The (010) surface of Mn5Si (Cmmm) (outermost layer Si, subsurface Mn and, on the other side, outermost layer 2 Mn, subsurface 2 Mn and Mn) was studied in r2SCAN, where its average surface energy equals 1.86 J m⁻² and its tensile surface stress averaged over both faces and all in-plane directions equals 1.1 N/m. Within r²SCAN+rVV10, the (112) surface of defect chalcopyrite cadmium selenogallate (outermost layer 1.5 Se (out of 2 Se), subsurface CdGa2 and, on the other side, outermost layer Se, subsurface 0.5 Se (out of 2 Se) and Se) is found to have an average surface energy of 0.76 J m⁻², an E − E_VBM of occupied surface states of 0.55 eV and a tensile surface stress averaged over both faces and all in-plane directions of 0.6 N/m. The (001) surface of BaPt2S3 (P41212) (ending in BaS2 (out of BaS3) over 2 Pt and, on the other side, ending in S (out of BaS3) over 2 Pt) was studied in r2SCAN, where its average surface energy equals 0.99 J m⁻² and its tensile surface stress averaged over both faces and all in-plane directions equals 0.8 N/m. The (11-1) surface of ordered Sc0.25Ga0.75N (Cm) (outermost layer Ga2N2, subsurface ScGaN2 and, on the other side, outermost layer ScGaN2, subsurface Ga2N2) was studied in r2SCAN, where its average surface energy equals 1.56 J m⁻², its E − E_VBM of occupied surface states equals 0.33 eV, its offset of the empty surface band minimum below the bulk CBM equals 0.34 eV and its tensile surface stress averaged over both faces and all in-plane directions equals -0.4 N/m. The (110) surface of Ba3TiS5 (I4/mcm) (outermost layer Ba2S2, subsurface Ba and, on the other side, outermost layer Ba, subsurface 2 S) was studied in r²SCAN+rVV10, where its average surface energy equals 0.75 J m⁻², its E − E_VBM of occupied surface states equals 0.31 eV and its tensile surface stress averaged over both faces and all in-plane directions equals 0.5 N/m. Within r2SCAN, the (011) surface of SrRhPt (Imma) (outermost layer Pt, subsurface Sr and, on the other side, outermost layer Sr, subsurface Rh2Pt) is found to have an average surface energy of 1.31 J m⁻² and a tensile surface stress averaged over both faces and all in-plane directions of 2.5 N/m. The (0001) surface of GeAs4Se7 (P-3m1) (outermost layer Se, subsurface As, Se and Ge and, on the other side, outermost layer Se, subsurface As, Se and As) was studied in r²SCAN+rVV10, where its average surface energy equals 0.17 J m⁻², its cleavage energy per unit area equals 21.5 meV/Å² and its tensile surface stress averaged over both faces and all in-plane directions equals 0.2 N/m. The (110) surface of Sr4Ir6O19 (I23) (ending in 0.5 Sr (out of SrO2) over IrO2, 3 O, 2 Ir, 3 O, IrO2, SrO2 and Ir and, on the other side, ending in Sr0.5O2 (out of SrO2) over Ir) was studied in r2SCAN, where its average surface energy equals 1.26 J m⁻² and its tensile surface stress averaged over both faces and all in-plane directions equals 0.4 N/m.